First-principles data

Calculations on Hf4Cu2S (space group C2/m) with DFT (r2SCAN) yield a theoretical band gap of 0.0 eV.

Calculations on BaMoO4 (space group I4_1/amd) with hybrid DFT (HSE06) yield a theoretical band gap of 5.4 eV. In experiments on BaMoO4 (scheelite, I41/a), the optical gap is 4.5 eV (powder, ball-milled 5 h at 500 rpm, crystallite size 24 nm, UV-Vis absorption).